{"formula": "La3RuGa3Ge2", "sg": "P-62m", "xc": "DFT (r2SCAN)", "energy above hull (E_hull) [meV/atom]": 73, "cohesive energy per atom [eV per atom]": 4.57, "density of states at the Fermi level [per eV per atom]": 0.43, "band-structure Sommerfeld coefficient γ_band [mJ/(mol K²)]": 9.18, "D_calc [g/cm³]": 7.17}
{"formula": "SrPt2Al2", "sg": "P4/nmm", "xc": "DFT (r2SCAN)", "energy above hull (E_hull) [meV/atom]": 11, "cohesive energy per atom [eV per atom]": 5.13, "density of states at the Fermi level [per eV per atom]": 0.47, "band-structure Sommerfeld coefficient γ_band [mJ/(mol K²)]": 5.55, "D_calc [g/cm³]": 8.94, "SOC-corrected formation energy [eV per atom]": -1.036}
{"formula": "BaSi(PO4)2", "sg": "C2/m", "xc": "DFT (r2SCAN)", "Cv (T = 50 K) [J/(mol K)]": 26, "Cv (T = 100 K) [J/(mol K)]": 68, "Cv (T = 200 K) [J/(mol K)]": 138, "Cv (T = 298 K) [J/(mol K)]": 185, "Cv (T = 600 K) [J/(mol K)]": 254, "Cv (T = 1000 K) [J/(mol K)]": 281}
{"formula": "MoP2", "sg": "Cmc2_1", "case": "-0.8% (001) biaxial strain", "xc": "PBEsol+DMFT", "electronic specific heat coefficient Cel/T [mJ/(mol K²)]": 1.344}
{"formula": "HfCoGe2", "sg": "P4/nmm", "xc": "PBEsol+DMFT", "electronic specific heat coefficient Cel/T [mJ/(mol K²)]": 6.144}
{"formula": "Ba2NiCuSb2", "sg": "P-6m2", "xc": "r²SCAN+rVV10", "energy above hull (E_hull) [meV/atom]": 65, "cohesive energy per atom [eV per atom]": 3.95, "density of states at the Fermi level [per eV per atom]": 0.50, "band-structure Sommerfeld coefficient γ_band [mJ/(mol K²)]": 7.08, "D_calc [g/cm³]": 6.29, "SOC-corrected formation energy [eV per atom]": -0.768}
{"formula": "Hf5ZrFe4", "sg": "P4/mmm", "xc": "DFT (r2SCAN)", "energy above hull (E_hull) [meV/atom]": 78, "cohesive energy per atom [eV per atom]": 5.70, "density of states at the Fermi level [per eV per atom]": 0.67, "band-structure Sommerfeld coefficient γ_band [mJ/(mol K²)]": 15.7, "D_calc [g/cm³]": 11.84, "SOC-corrected formation energy [eV per atom]": -0.092}
{"formula": "IrNiAg3Ru2", "sg": "Cm", "xc": "PBEsol+DMFT", "electronic specific heat coefficient Cel/T [mJ/(mol K²)]": 38.598}
{"formula": "Li4SrYb2P4", "sg": "Immm", "xc": "DFT (r2SCAN)", "energy above hull (E_hull) [meV/atom]": 38, "cohesive energy per atom [eV per atom]": 3.44, "density of states at the Fermi level [per eV per atom]": 0.52, "band-structure Sommerfeld coefficient γ_band [mJ/(mol K²)]": 13.4, "D_calc [g/cm³]": 4.83, "SOC-corrected formation energy [eV per atom]": -1.104}
{"formula": "La4P3S", "sg": "Cmmm", "xc": "r²SCAN+rVV10", "energy above hull (E_hull) [meV/atom]": 2, "cohesive energy per atom [eV per atom]": 5.86, "density of states at the Fermi level [per eV per atom]": 0.24, "band-structure Sommerfeld coefficient γ_band [mJ/(mol K²)]": 4.56, "D_calc [g/cm³]": 5.22}
{"formula": "Sr2Fe3O3S2", "sg": "Pbam", "xc": "DFT (r2SCAN)", "vibrational entropy at 50 K [J/(mol K)]": 24, "vibrational entropy at 100 K [J/(mol K)]": 84, "vibrational entropy at 200 K [J/(mol K)]": 197, "vibrational entropy at 298 K [J/(mol K)]": 281, "vibrational entropy at 600 K [J/(mol K)]": 444, "vibrational entropy at 1000 K [J/(mol K)]": 568}
{"formula": "Ca3NbPd12", "sg": "P4/mmm", "xc": "DFT (r2SCAN)", "energy above hull (E_hull) [meV/atom]": 34, "cohesive energy per atom [eV per atom]": 4.39, "density of states at the Fermi level [per eV per atom]": 0.51, "band-structure Sommerfeld coefficient γ_band [mJ/(mol K²)]": 19.4, "D_calc [g/cm³]": 9.31}
{"formula": "Zr2Tc", "sg": "Cmcm", "xc": "DFT (r2SCAN)", "energy above hull (E_hull) [meV/atom]": 0.0, "cohesive energy per atom [eV per atom]": 6.19, "density of states at the Fermi level [per eV per atom]": 0.67, "band-structure Sommerfeld coefficient γ_band [mJ/(mol K²)]": 4.74, "D_calc [g/cm³]": 7.91}
{"formula": "NiRh4Ge2", "sg": "R-3m", "xc": "DFT (r2SCAN)", "energy above hull (E_hull) [meV/atom]": 5, "cohesive energy per atom [eV per atom]": 5.28, "density of states at the Fermi level [per eV per atom]": 0.47, "band-structure Sommerfeld coefficient γ_band [mJ/(mol K²)]": 7.77, "D_calc [g/cm³]": 10.34}
{"formula": "BaPdCu5P2", "sg": "P4/mmm", "xc": "DFT (r2SCAN)", "energy above hull (E_hull) [meV/atom]": 37, "cohesive energy per atom [eV per atom]": 4.00, "density of states at the Fermi level [per eV per atom]": 0.36, "band-structure Sommerfeld coefficient γ_band [mJ/(mol K²)]": 7.74, "D_calc [g/cm³]": 6.94}
{"formula": "CoV3O8", "sg": "P1", "xc": "r²SCAN+U", "Cv (T = 50 K) [J/(mol K)]": 23, "Cv (T = 100 K) [J/(mol K)]": 82, "Cv (T = 200 K) [J/(mol K)]": 172, "Cv (T = 298 K) [J/(mol K)]": 220, "Cv (T = 600 K) [J/(mol K)]": 272, "Cv (T = 1000 K) [J/(mol K)]": 289}